DFT (r2SCAN) predicts that tetragonal Ra₃In₂O₅F₂ in #139 has a total magnetic moment per formula unit of 0.00 μB.
DFT (r2SCAN) gives CsCl-type NiMn a total magnetic moment per formula unit of 4.66 μB.
DFT (r2SCAN) gives tetragonal CoIr₂Al₃ in #123 a total magnetic moment per formula unit of 0.00 μB.
DFT (r2SCAN) gives calcite-type FeBO₃ a total magnetic moment per formula unit of 0.00 μB.
DFT-PBE gives orthorhombic TbRuGe in #62 (remark: 4f moments left out) a total magnetic moment per formula unit of 0.00 μB.
DFT (r2SCAN) predicts that tetragonal NiIrO₄ in #109 has a total magnetic moment per formula unit of 1.01 μB.
r2SCAN+rVV10 predicts that tetragonal ThFe₂Si₂ in #139 has a total magnetic moment per formula unit of 0.00 μB.
LAK predicts that Heusler Ni₂HfGa has a total magnetic moment per formula unit of 0.00 μB.
DFT (r2SCAN) predicts that MgV2B6 in R-3m has a total magnetic moment per formula unit of 0.00 μB.
r2SCAN+rVV10 predicts that tetragonal Mg₃W₄Mo₄B₈ in #119 has a total magnetic moment per formula unit of 0.00 μB.
DFT-PBEsol gives cubic Fe₆ZnHgC₂ in #225 (remark: another spin order may be lower) a total magnetic moment per formula unit of 8.64 μB.
DFT (r2SCAN) predicts that orthorhombic Y₂MnNi₂ in #71 has a total magnetic moment per formula unit of 0.00 μB.
DFT (r2SCAN) gives Mn4GaAl5 in P4/mmm a total magnetic moment per formula unit of 0.00 μB.
DFT (r2SCAN) gives RbNpMoO6 in C2/m a total magnetic moment per formula unit of 2.00 μB.
DFT-PBE predicts that tetragonal Mn₂Co₄SnSi in #123 has a total magnetic moment per formula unit of 10.0 μB.
hybrid DFT (HSE06) predicts that wurtzite CdS has a total magnetic moment per formula unit of 0.00 μB.
r2SCAN+rVV10 gives monoclinic Cd₄SiAs₂Te₃ in #5 a total magnetic moment per formula unit of 0.00 μB.
DFT (r2SCAN) predicts that trigonal Hf₃NiRh₂As₃ in #156 has a total magnetic moment per formula unit of 0.00 μB.
DFT (r2SCAN) predicts that tetragonal ScCrRh₆ in #123 has a total magnetic moment per formula unit of 0.00 μB.
DFT (r2SCAN) gives rhombohedral GdAlH₆ in #166 (remark: other calculations of this phase find no net moment) a total magnetic moment per formula unit of 7.00 μB.
r2SCAN+U+rVV10 gives triclinic RbCu₂SnCl₈ in #2 a total magnetic moment per formula unit of 0.00 μB.
DFT-PBEsol gives tetragonal RhPd₃ in #139 (remark: doubtful: two programs disagree under PBEsol) a total magnetic moment per formula unit of 1.13 μB.
PBE+U predicts that CuZrWO6 in P42nm (remark: another spin order may be lower) has a total magnetic moment per formula unit of 1.00 μB.
r2SCAN+rVV10 gives cubic AgGa₆As₉ in #216 a total magnetic moment per formula unit of 0.00 μB.
r2SCAN+rVV10 predicts that hexagonal Li₃Ca₂Cu₂As₃ in #194 has a total magnetic moment per formula unit of 0.00 μB.
hybrid DFT (HSE06) gives NpAs in Fm-3m a total magnetic moment per formula unit of 3.77 μB.
vdW-DF2 predicts that perovskite GdMnO₃ (remark: in its own antiferromagnetic order) has a total magnetic moment per formula unit of 0.00 μB.
DFT (r2SCAN) gives monoclinic Ca₂V₂O₇ in #12 a total magnetic moment per formula unit of 0.00 μB.
hybrid DFT (HSE06) gives hexagonal NaNbO₂ in #194 a total magnetic moment per formula unit of 0.00 μB.
DFT (r2SCAN) predicts that orthorhombic PbSnO₃ in #46 has a total magnetic moment per formula unit of 0.00 μB.
DFT (r2SCAN) predicts that GaRuO4 in Pnc2 has a total magnetic moment per formula unit of 0.00 μB.
r2SCAN+rVV10 predicts that AuCu3-type YSn₃ in #221 has a total magnetic moment per formula unit of 0.00 μB.